First-principles data

SnSSe (space group P63mc) by HSE06+D3(BJ) -> unit cell volume 138.7 Å³, number of atoms in the cell 6
Sc<sub>6</sub>AlN<sub>7</sub> (space group C2/m, monoclinic) by SevenNet-0 (machine-learned potential) -> unit cell volume (Z = 2) 309.3 Å³
CsICl<sub>2</sub> (space group R-3m, rhombohedral) by DFT (PBEsol) -> unit cell volume (hexagonal axes) 412.0 Å³, number of formula units Z 3
RuPtNiSi3 (space group R3m) by r2SCAN meta-GGA -> unit cell volume (hexagonal axes) 264.7 Å³, number of atoms in the cell 18
CaAg<sub>2</sub> (space group P6/mmm, hexagonal) by r2SCAN meta-GGA -> unit cell volume (3 atoms) 70.53 Å³
Sc<sub>2</sub>AgGa (space group Fm-3m, cubic) by MACE-MPA-0 (machine-learned potential) -> unit cell volume (16 atoms) 315.8 Å³
Cd<sub>4</sub>Ti<sub>8</sub>N<sub>7</sub> (space group P4mm, tetragonal) by r2SCAN meta-GGA -> unit cell volume 238.6 Å³, number of formula units Z 1
PtGaAl (space group R-3m, rhombohedral) by r2SCAN meta-GGA -> unit cell volume (hexagonal axes) 310.5 Å³, number of formula units Z 6, volume per atom 17.25 Å³
Cs<sub>2</sub>Rb<sub>3</sub>InCl<sub>6</sub> (space group C2/m, monoclinic) by r²SCAN+rVV10 -> unit cell volume (Z = 2) 877.7 Å³, volume per atom 36.57 Å³
Cd2AsBr (space group R-3m, rhombohedral) by DFT-LDA -> unit cell volume (hexagonal axes) 282.6 Å³, number of formula units Z 3, volume per atom 23.55 Å³
Zr<sub>4</sub>CN (space group Cmmm, orthorhombic) by PET-MAD-S 1.6 (machine-learned potential) -> unit cell volume (12 atoms) 198.8 Å³
orthorhombic MnNiSi by PET-OMat-S (machine-learned potential) -> unit cell volume (Z = 4) 143.5 Å³
PtPd<sub>4</sub>Bi (space group C2/m, monoclinic) by BEEF-vdW -> unit cell volume (12 atoms) 208.3 Å³
Mg8S6TeSe (space group I-42m) by DFT-LDA -> unit cell volume (32 atoms) 765.9 Å³
anatase HfO2 (space group I41/amd) by AM05 -> unit cell volume (Z = 4) 166.8 Å³
Sc<sub>3</sub>Sn (space group Pm-3m, cubic) by SCAN -> unit cell volume 91.03 Å³, number of atoms in the cell 4